Formula & Space group & Method & Remark & Result \\
\hline
Zr$_{2}$AlC MAX phase & P6$_{3}$/mmc & r2SCAN meta-GGA & - & unit cell volume (Z = 2) 139.2 Å³ \\
Pd$_{2}$VSe$_{4}$ & Pbam & r2SCAN meta-GGA & - & unit cell volume 572.3 Å³; number of atoms in the cell 28 \\
Hf$_{2}$Ti$_{2}$CN & Pm & PET-OMat-S (machine-learned potential) & - & unit cell volume 86.35 Å³; number of formula units Z 1; volume per atom 14.39 Å³ \\
VHgBr4 & C2/m & DFT-LDA & not the ground state & unit cell volume 312.9 Å³; number of formula units Z 2 \\
NaNCO & R3m & DFT (PBEsol) & - & unit cell volume (hexagonal axes, Z = 3) 170.2 Å³; volume per atom 14.19 Å³ \\
SrSn$_{2}$Se$_{4}$ & Fdd2 & DFT-LDA & it relaxed far from the starting structure & unit cell volume 6196 Å³; number of atoms in the cell 224 \\
YAuO2 & R-3m & DFT (PBEsol) & - & unit cell volume (hexagonal axes, 12 atoms) 194.0 Å³ \\
YHf$_{2}$Ir$_{2}$ & Fmmm & rMS-RPBEl & - & unit cell volume 429.5 Å³; number of formula units Z 4 \\
hexagonal tantalum diboride & - & PET-MAD-S 1.6 (machine-learned potential) & - & unit cell volume (3 atoms) 27.36 Å³; volume per atom 9.121 Å³ \\
Tl$_{3}$AcNp$_{2}$Te$_{6}$ & C2/m & r2SCAN+rVV10 & - & unit cell volume 890.6 Å³; number of formula units Z 2 \\
V5Pd & Cmmm & HSE03 & - & unit cell volume 159.3 Å³; number of atoms in the cell 12 \\
Mg$_{2}$Ag$_{3}$ & Fdd2 & r2SCAN meta-GGA & - & unit cell volume 714.4 Å³; number of atoms in the cell 40 \\
AgCo$_{3}$ & Pm$\bar{3}$m & MACE-MPA-0 (machine-learned potential) & - & unit cell volume (4 atoms) 50.52 Å³ \\
NiSiS$_{3}$ & C2/m & r2SCAN+rVV10 & - & unit cell volume 391.4 Å³; number of atoms in the cell 20 \\
YGaH6 & R-3m & DFT (PBEsol) & - & unit cell volume (hexagonal axes, Z = 3) 197.0 Å³ \\
ZrMoC$_{2}$ & P4/mmm & revPBE & - & unit cell volume 46.65 Å³; number of atoms in the cell 4 \\